DFT results

K1 Nb1 O6 W1 [P2, No. 3] by r2SCAN meta-GGA -> conventional cell volume (45 atoms) 608.9 Å³
Al2 B1 In1 P1 Sb3 [Amm2, No. 38] by SevenNet-0 (machine-learned potential) -> conventional cell volume 815.7 Å³, number of formula units Z 4
rock-salt magnesium sulphide [Fm-3m, No. 225] by r2SCAN meta-GGA -> conventional cell volume (Z = 4) 140.0 Å³
Al2 Eu1 Fe3 [P6/mmm, No. 191] by PBE+U -> conventional cell volume (Z = 3) 294.7 Å³
Co1 Fe2 Ni2 [I4mm, No. 107] by MACE-MPA-0 (machine-learned potential) -> conventional cell volume 113.5 Å³, number of atoms in the cell 10, volume per atom 11.35 Å³
Cu2ZnSnSe4 (CZTSe) [Fmm2, No. 42] by DFT (PBE) -> conventional cell volume 767.5 Å³, number of atoms in the cell 32
Ge4 Na1 Re1 [I4/mcm, No. 140] by r2SCAN meta-GGA -> conventional cell volume 496.8 Å³, number of atoms in the cell 24, volume per atom 20.70 Å³
RuGaF6 [R-3] by r2SCAN meta-GGA -> conventional cell volume (hexagonal axes, Z = 3) 285.3 Å³
Bi3 In1 S6 [R3m, No. 160] by r2SCAN+D3(BJ) -> conventional cell volume (hexagonal axes) 754.2 Å³, number of atoms in the cell 30, volume per atom 25.14 Å³
CmF3 [P6_3/mmc, No. 194] by r2SCAN meta-GGA -> conventional cell volume 103.0 Å³, number of atoms in the cell 8
α-YSF [P4/nmm] by PET-OMAD-S (machine-learned potential) -> conventional cell volume (6 atoms) 94.44 Å³
N13 Ti11 [Fmmm, No. 69] by r2SCAN meta-GGA -> conventional cell volume 2886 Å³, number of formula units Z 12
Ir1 Mo1 Nb1 Ru1 [Pmmm, No. 47] by MACE-MPA-0 (machine-learned potential) -> conventional cell volume (Z = 1) 62.72 Å³, volume per atom 15.68 Å³
Cs4 Ge4 Pt1 [I-4, No. 82] by DFT (PBE) -> conventional cell volume (18 atoms) 789.5 Å³, volume per atom 43.86 Å³
LaOs2Al2B [P4/mmm] by optB88-vdW -> conventional cell volume (6 atoms) 102.2 Å³
F1 H1 S1 [I-4, No. 82] by r2SCAN+D4 -> conventional cell volume (24 atoms) 350.6 Å³
Bi2 Cs1 Ga1 Sb2 [Pnma, No. 62] by r2SCAN+rVV10 -> conventional cell volume 874.8 Å³, number of atoms in the cell 24, volume per atom 36.45 Å³
La1 Ni1 S5 Y1 [Pmc2_1, No. 26] by r2SCAN+rVV10 -> conventional cell volume 313.6 Å³, number of formula units Z 2
Co6 Ge3 Si3 V1 [P6mm, No. 183] by PET-OMat-S (machine-learned potential) -> conventional cell volume 159.5 Å³, number of formula units Z 1
WMoIrPt [Pmm2] by DFT (PBE) -> conventional cell volume 60.97 Å³, number of atoms in the cell 4
Sr2Mg2SiGe [Pmc21] by HSE06 hybrid DFT -> conventional cell volume 306.8 Å³, number of formula units Z 2
Pd4Si [Cmmm] by SOGGA -> conventional cell volume (Z = 2) 147.0 Å³
Al1 N4 P1 Zn2 [I-4, No. 82] by HSE06 hybrid DFT -> conventional cell volume 166.1 Å³, number of formula units Z 2
O1 S1 Zn2 [P-4m2, No. 115] by PET-OMAD-S (machine-learned potential) -> conventional cell volume (Z = 1) 60.57 Å³